Calculated properties

melt-quenched amorphous ZrO2–Al2O3–HfO2 (57.1 mol% ZrO2, 19 mol% Al2O3, 23.8 mol% HfO2) / r2SCAN with HSE06's shift (remark: a learned potential made the glass) / computed Tauc gap 5.354 eV / n at 633 nm 2.045
monoclinic Pb4Be2S3Se3 (#12) / r2SCAN-L / conduction-band effective mass 0.27 m₀
rhombohedral Na3MnCr3Se8 (#166) / r²SCAN / net magnetization 0.80 μB/atom
monoclinic Na3MnBr6 (#15) / r2SCAN+U+rVV10 shifted to the HSE06 gap / long-wavelength index of refraction 2.12 / high-frequency relative permittivity 4.48 / n(589 nm) 1.44 / optical anisotropy Δn in the long-wavelength limit 0.364 / 589 nm birefringence 0.334 / optical absorption edge at 1 μm⁻¹ (direct transitions only) 0.96 eV
monoclinic RbVF4·2H2O (#15), temp. 300 K / r2SCAN+U / ω at 50% κ_ph accumulation 50 cm-1 / ω at 90% κ_ph accumulation 324 cm-1
Y3Ni4B4C3 (I4/mmm), neutral Ni vacancy, Ni-rich / r²SCAN / ΔE_f 2.07 eV
monoclinic Cu3Pd3In2SnSb (#6) / GGA-PBEsol / computed band gap 0.00 eV
SrAs (P-62m), electrons / r2SCAN+SOC (remark: The undoped crystal's own electrons and holes change the coefficient by 10 μV/K or more up to 10¹⁹ per cm³ at 600 K and up to 10¹⁹ at 900 K, and the second set's often at heavier doping and lower temperature too. Those values hang on the gap, and on giving electrons and holes the same relaxation time. r2SCAN usually makes a gap too narrow. HSE06 gives these bands a gap of 0.55 eV) / Seebeck coefficient at 900 K and a carrier concentration of 1e+18 cm⁻³ -181 uV/K / Seebeck coefficient at 900 K and a carrier concentration of 1e+19 cm⁻³ -234 uV/K / Seebeck coefficient at 900 K and a carrier concentration of 1e+20 cm⁻³ -209 uV/K / Seebeck coefficient at 900 K and a carrier concentration of 1e+21 cm⁻³ -95 uV/K
trigonal Sr2Pd9Sn4 (#164) / r²SCAN / product of resistivity and electron mean free path along the least favourable axis 27.6 ×10⁻¹⁶ Ω m²
1T-HfSe2 (#164), [1-100], [11-20] shear strain component = +3.6% / LDA / computed band gap 0.19 eV; vs expt.: unstrained HfSe2 (P-3m1): band gap 1.1 eV
In2AlAs3 (I-4m2), Cr on In's site / r2SCAN+rVV10 with HSE06 band edges / unpaired electron count at charge +1 2 / unpaired electron count at charge 0 3 / unpaired electron count at charge -1 4
cubic Rh3Sn (#221), Zn incorporated on the Sn sublattice (ZnSn), Zn doping level: 25% / WC+SOC / density of electronic states g(E) within roughly 0.4 eV on either side of the Fermi level 1.146 states/eV per atom